Simulation summary

1. RbAuSe in Cmcm, at 300 K: r2SCAN+rVV10 CV 1.29 MJ/(m³ K), cubic anharmonic force as a percentage of the harmonic force at classical thermal displacements 25
2. Y2Co(SO4)2(TeO3)2 in P-1, at 300 K: r2SCAN+U CV 2.15 MJ/(m³ K)
3. K2Zn2Si8O19 in C2, at 300 K: r²SCAN CV 2.01 MJ/(m³ K)
4. α-sodium metavanadate in C2/c, at 300 K: r²SCAN CV 2.26 MJ/(m³ K)
5. La3AuO6 in P2/m, at 600 K: r²SCAN CV 2.54 MJ/(m³ K)
6. Na3Y(CO3)3 in Ama2, at 300 K: r²SCAN CV 2.32 MJ/(m³ K)